Calculated properties

Q: What does r2SCAN+rVV10 give for RbNaMgTe2 [I-4m2]?
A: The hole eff. mass (ab plane) is 1.8 mₑ and the hole effective mass along the c axis is 0.45 mₑ.

Q: What does r2SCAN give for PbSc3Te6 [R-3]?
A: The heat of formation is -1.11 eV per atom.